Computed values

Q: What does r²SCAN give for In4Y3 in Immm, #71?
A: The formation energy is -0.6 eV/atom.

Q: What does r2SCAN+rVV10 give for TcAg2RbCl8 in P-1, #2?
A: The formation energy is -1.1 eV/atom.

Q: What does PBE give for monoclinic HfO2 in P21/c?
A: The formation energy is -3.5 eV/atom.
As measured, HfO2 (P21/c) has a formation enthalpy of -1144.7 kJ/mol (monoclinic, 298 K).

Task: estimate the optB86b-vdW result for Cd2PbSSe2 in Cm, #8 (remark: doubtful: it includes the strain energy of another functional's geometry).
Answer: formation energy -0.5 eV/atom

Task: estimate the r2SCAN+rVV10 result for Pd2Se3 in Pmmn, #59.
Answer: formation energy -0.3 eV/atom

Q: What does r²SCAN give for Rb3(SO4)F in I4/mcm?
A: The formation energy is -2.2 eV/atom.

Q: What does r²SCAN give for NaMoTl2F6 in Fm-3m?
A: The formation energy is -2.5 eV/atom.

Task: estimate the r²SCAN result for Zn16CoY2 in R3m, #160.
Answer: formation energy -0.2 eV/atom

Q: What does r²SCAN give for Mn2FeGaAl2 in P4/mmm?
A: The formation energy is -0.3 eV/atom.

Q: What does r2SCAN+rVV10 give for Cd2GeCl6 in P-31m, #162?
A: The formation energy is -1.2 eV/atom.

Task: estimate the r²SCAN result for Sn2Al2Au7 in P-1, #2.
Answer: formation energy -0.2 eV/atom

Q: What does PBEsol give for GaHgCdCuTe4 in I-4, #82?
A: The formation energy is -0.2 eV/atom.

Q: What does r2SCAN+rVV10 give for GaGeBr3 in Cmcm, #63?
A: The formation energy is -0.5 eV/atom.

Task: estimate the r2SCAN+U result for a random mixed crystal of Ni0.625Cu0.375WO4 in P2/c, #13.
Answer: formation energy -1.9 eV/atom

Task: estimate the PET-OMAD-S (machine-learned potential) result for VTiB2 in C2/m, #12 (superlattice, 2/2 stacking).
Answer: formation energy -0.9 eV/atom

Q: What does r2SCAN+rVV10 give for Pd2FeSe6 in C2/m, #12?
A: The formation energy is -0.3 eV/atom.